{"compound": "ordered K0.2Li0.8Br", "space_group": "P21, #4", "method": "r2SCAN+rVV10", "volume of the unit cell [Å³]": 552.0, "number of atoms in the cell": 20}
{"compound": "KAg2NiCl8", "space_group": "P-1", "method": "r2SCAN+U+rVV10", "cell volume [Å³]": 304.6, "number of atoms in the cell": 12, "volume per atom [Å³]": 25.38}
{"compound": "ordered Ta0.5Nb0.5P", "space_group": "P-6, #174", "method": "GGA-PBEsol", "cell volume [Å³]": 211.6, "number of atoms in the cell": 12}
{"compound": "laihunite (Fe3Si2O8)", "method": "HSE", "cell volume V (26 atoms) [Å³]": 285.7}
{"compound": "fcc Fe", "space_group": "Fm-3m, #225", "method": "GGA-PBE", "remark": "not the ground state; doubtful", "cell volume V [Å³]": 42.12, "number of atoms in the cell": 4}
{"compound": "GePbC", "space_group": "I41md, #109", "method": "HSE", "remark": "doubtful: the cell's symmetry or starting geometry may have kept it from a lower structure", "cell volume V [Å³]": 245.2, "number of atoms in the cell": 12}
{"compound": "La5Si2Te", "space_group": "I4/mcm, #140", "method": "r²SCAN", "cell volume [Å³]": 966.4, "number of formula units Z": 4}
{"compound": "WAl2Cu", "space_group": "P4/mmm, #123", "method": "PET-OMat-S (machine-learned potential)", "cell volume [Å³]": 57.76, "number of formula units Z": 1}
{"compound": "HfScAs", "space_group": "Pmm2, #25", "method": "MS-B86bl", "volume of the unit cell [Å³]": 116.7, "number of formula units Z": 2}
{"compound": "Pd3Ag5", "space_group": "Cmmm", "method": "r²SCAN", "unit cell volume (16 atoms) [Å³]": 260.6}
{"compound": "sulvanite-type Cu3TaTe4", "method": "GGA-PBEsol", "conventional cell volume (8 atoms) [Å³]": 201.6}
{"compound": "Lu2Si2Se7", "space_group": "C2/m, #12", "method": "GGA-PBEsol", "unit-cell volume (22 atoms) [Å³]": 589.7, "volume per atom [Å³]": 26.81}
{"compound": "YFe6Ge6", "space_group": "P6/mmm, #191", "method": "r²SCAN", "unit cell volume (Z = 1) [Å³]": 185.9}
{"compound": "ordered Cd0.6Hg0.4S0.2Te0.8", "space_group": "Imm2, #44", "method": "GGA-PBEsol", "cell volume V [Å³]": 644.0, "number of atoms in the cell": 20, "volume per atom [Å³]": 32.20}
{"compound": "fluorite-type NbH2", "method": "PET-OMAD-S (machine-learned potential)", "cell volume (Z = 4) [Å³]": 92.18}
{"compound": "Cs8Te3", "space_group": "Pm-3m, #221", "method": "r²SCAN", "unit cell volume (Z = 1) [Å³]": 746.3, "volume per atom [Å³]": 67.85}